With r2SCAN, we obtain for La<sub>2</sub>Al<sub>3</sub>Ge in #25 a formation energy relative to the convex hull of 2 meV atom⁻¹, a cohesive energy of 4.42 eV atom⁻¹, an electronic DOS g(E<sub>F</sub>) of 0.38 per eV per atom, a Sommerfeld parameter γ from the bare DOS at E<sub>F</sub> of 5.40 mJ/(mol K²) and a crystallographic density D<sub>x</sub> of 4.85 g/cm³.
With PET-OMat, harmonic, at constant volume, on a structure that the potential relaxed and DFT didn't, we obtain for SrMn3HfN5 in P4/nmm a lattice specific heat C<sub>v</sub> at 298 K (harmonic phonons, ML potential) of 201 J/(mol K).
Calculations on MgNb2C in R3m with PBEsol+DMFT yield a Sommerfeld coefficient of 4.752 mJ/(mol K²).
With r2SCAN, we obtain for Ba<sub>2</sub>Sc<sub>2</sub>O<sub>5</sub> in #123 a 50 K vibrational entropy of 22.5 J/(mol K), a 100 K vibrational entropy of 68.4 J/(mol K), a 200 K vibrational entropy of 156.6 J/(mol K), a 298 K vibrational entropy of 225.9 J/(mol K), a 600 K vibrational entropy of 368.1 J/(mol K) and a 1000 K vibrational entropy of 478.8 J/(mol K).
With r²SCAN+U, we obtain for Ac<sub>2</sub>MnScO<sub>6</sub> in #123 a formation energy relative to the convex hull of 49 meV atom⁻¹, an electronic DOS g(E<sub>F</sub>) of 0.06 per eV per atom, a Sommerfeld parameter γ from the bare DOS at E<sub>F</sub> of 1.3 mJ/(mol K²), a crystallographic density D<sub>x</sub> of 8.21 g/cm³ and a formation energy E<sub>f</sub> calculated with spin–orbit coupling (SOC) of -3.411 eV atom⁻¹.
Calculations on SnTiSe2Te2 in P2/m with PBEsol+DMFT yield a Sommerfeld coefficient of 4.482 mJ/(mol K²).
With r2SCAN, we obtain for NiHf<sub>2</sub>S<sub>4</sub> in #227 a formation energy relative to the convex hull of 72 meV atom⁻¹, a cohesive energy of 5.64 eV atom⁻¹, an electronic DOS g(E<sub>F</sub>) of 0.21 per eV per atom, a Sommerfeld parameter γ from the bare DOS at E<sub>F</sub> of 3.36 mJ/(mol K²), a crystallographic density D<sub>x</sub> of 6.79 g/cm³ and a formation energy E<sub>f</sub> calculated with spin–orbit coupling (SOC) of -1.472 eV atom⁻¹.
Calculations on Cs<sub>3</sub>Ag<sub>2</sub>CaBr<sub>9</sub> in #164 with r²SCAN+rVV10 yield a formation energy relative to the convex hull of 40 meV atom⁻¹, a cohesive energy of 3.06 eV atom⁻¹, an electronic DOS g(E<sub>F</sub>) of 0.27 per eV per atom, a Sommerfeld parameter γ from the bare DOS at E<sub>F</sub> of 9.6 mJ/(mol K²) and a crystallographic density D<sub>x</sub> of 4.64 g/cm³.
With r²SCAN+U, we obtain for NaMnO2 in Pmmn a 50 K vibrational entropy of 2.4 J/(mol K), a 100 K vibrational entropy of 14.8 J/(mol K), a 200 K vibrational entropy of 47.2 J/(mol K), a 298 K vibrational entropy of 75.6 J/(mol K), a 600 K vibrational entropy of 136.8 J/(mol K) and a 1000 K vibrational entropy of 185.6 J/(mol K).
Calculations on Ti<sub>6</sub>IrCo in #139 (strained +4.5% in shear between [110] and [001]) with PBEsol+DMFT yield a Sommerfeld coefficient of 36.168 mJ/(mol K²).
Calculations on CuSc<sub>3</sub>O<sub>6</sub> in #2 with PET-MAD, harmonic, at constant volume, on a structure that the potential relaxed and DFT didn't yield a lattice specific heat C<sub>v</sub> at 298 K (harmonic phonons, ML potential) of 189 J/(mol K).
With PBEsol+DMFT, we obtain for RhCo3Ag in R3m a Sommerfeld coefficient of 90.40 mJ/(mol K²).
With r2SCAN, we obtain for K3Zn(NO3)Cl4 in Pnma a heat capacity at constant volume (50 K) of 113 J/(mol K), a heat capacity at constant volume (100 K) of 187 J/(mol K), a heat capacity at constant volume (200 K) of 232 J/(mol K), a heat capacity at constant volume (298 K) of 251 J/(mol K), a heat capacity at constant volume (600 K) of 277 J/(mol K) and a heat capacity at constant volume (1000 K) of 290 J/(mol K).
With r2SCAN, we obtain for Ba<sub>5</sub>Cu<sub>2</sub> in #15 a formation energy relative to the convex hull of 63 meV atom⁻¹, a cohesive energy of 2.53 eV atom⁻¹, an electronic DOS g(E<sub>F</sub>) of 0.97 per eV per atom, a Sommerfeld parameter γ from the bare DOS at E<sub>F</sub> of 16.03 mJ/(mol K²) and a crystallographic density D<sub>x</sub> of 4.29 g/cm³.
Calculations on Ba<sub>3</sub>AlSn<sub>2</sub>O<sub>9</sub> in #164 with r2SCAN yield a formation energy relative to the convex hull of 85 meV atom⁻¹, a cohesive energy of 5.33 eV atom⁻¹, an electronic DOS g(E<sub>F</sub>) of 0.40 per eV per atom, a Sommerfeld parameter γ from the bare DOS at E<sub>F</sub> of 14.1 mJ/(mol K²), a crystallographic density D<sub>x</sub> of 6.77 g/cm³ and a formation energy E<sub>f</sub> calculated with spin–orbit coupling (SOC) of -2.539 eV atom⁻¹.
With PBEsol+DMFT, we obtain for FePdS<sub>2</sub> in #187 a Sommerfeld coefficient of 20.924 mJ/(mol K²).